Calculated properties

K2PoCl8 (C2/m); r²SCAN with spin–orbit coupling; hole-band spin splitting 0.00 meV; linear-in-k valence-band spin-splitting parameter 0.00 eV Å; SOC-induced conduction-band spin splitting 0.00 meV; CB spin-splitting coefficient α 0.00 eV Å
monoclinic BaCuSbTe3 (P2_1/m); r²SCAN with spin–orbit coupling; hole-band spin splitting 0.00 meV; linear-in-k valence-band spin-splitting parameter 0.00 eV Å; SOC-induced conduction-band spin splitting 0.00 meV; CB spin-splitting coefficient α 0.00 eV Å
C6H18F4GeP2 (P21/c); r²SCAN with spin–orbit coupling; hole-band spin splitting 0.00 meV; linear-in-k valence-band spin-splitting parameter 0.00 eV Å; SOC-induced conduction-band spin splitting 0.00 meV; CB spin-splitting coefficient α 0.00 eV Å
LiSr2AgO4 (P4/mmm); r²SCAN with spin–orbit coupling; hole-band spin splitting 0.00 meV; linear-in-k valence-band spin-splitting parameter 0.00 eV Å; SOC-induced conduction-band spin splitting 0.00 meV; CB spin-splitting coefficient α 0.00 eV Å
monoclinic MgSbS2I (C2/m); r²SCAN with spin–orbit coupling; hole-band spin splitting 0.00 meV; linear-in-k valence-band spin-splitting parameter 0.00 eV Å; SOC-induced conduction-band spin splitting 0.00 meV; CB spin-splitting coefficient α 0.00 eV Å
NaLiCaCl4 (Imma); r²SCAN with spin–orbit coupling; hole-band spin splitting 0.00 meV; linear-in-k valence-band spin-splitting parameter 0.00 eV Å; SOC-induced conduction-band spin splitting 0.00 meV; CB spin-splitting coefficient α 0.00 eV Å
monoclinic AgCd2GaSe2S2 (Cm); r²SCAN with spin–orbit coupling; hole-band spin splitting 0.00 meV; linear-in-k valence-band spin-splitting parameter 0.26 eV Å; SOC-induced conduction-band spin splitting 0.00 meV; CB spin-splitting coefficient α 0.15 eV Å
monoclinic Tl2CaCeSe4 (P2/m); r²SCAN with spin–orbit coupling; hole-band spin splitting 0.00 meV; linear-in-k valence-band spin-splitting parameter 0.00 eV Å; SOC-induced conduction-band spin splitting 0.00 meV; CB spin-splitting coefficient α 0.00 eV Å
tetragonal Cu6TaNbS8 (P-4m2); r²SCAN with spin–orbit coupling; hole-band spin splitting 0.00 meV; SOC-induced conduction-band spin splitting 0.00 meV
monoclinic SrLaCuSe3 (P2_1/m); r²SCAN with spin–orbit coupling; hole-band spin splitting 0.00 meV; linear-in-k valence-band spin-splitting parameter 0.00 eV Å; SOC-induced conduction-band spin splitting 0.00 meV; CB spin-splitting coefficient α 0.00 eV Å
monoclinic La2MgNiO6 (C2/m); r²SCAN with spin–orbit coupling; hole-band spin splitting 0.00 meV; linear-in-k valence-band spin-splitting parameter 0.00 eV Å; SOC-induced conduction-band spin splitting 0.00 meV; CB spin-splitting coefficient α 0.00 eV Å
GaTa2F11 (Ibam); r²SCAN with spin–orbit coupling; hole-band spin splitting 0.00 meV; linear-in-k valence-band spin-splitting parameter 0.00 eV Å; SOC-induced conduction-band spin splitting 0.00 meV; CB spin-splitting coefficient α 0.00 eV Å
orthorhombic LiHSeO3 (P2_12_12_1); r²SCAN with spin–orbit coupling; hole-band spin splitting 1 meV; SOC-induced conduction-band spin splitting 4 meV
rhombohedral LaZnAsO (R-3m); r²SCAN with spin–orbit coupling; hole-band spin splitting 0.00 meV; linear-in-k valence-band spin-splitting parameter 0.00 eV Å; SOC-induced conduction-band spin splitting 0.00 meV; CB spin-splitting coefficient α 0.00 eV Å
monoclinic Ti2Rh2BiSb (Pm); r²SCAN with spin–orbit coupling; hole-band spin splitting 0.00 meV; SOC-induced conduction-band spin splitting 0.00 meV
monoclinic CsLaSiSe4 (P2_1); r²SCAN with spin–orbit coupling; hole-band spin splitting 5 meV; linear-in-k valence-band spin-splitting parameter 0.13 eV Å; SOC-induced conduction-band spin splitting 2 meV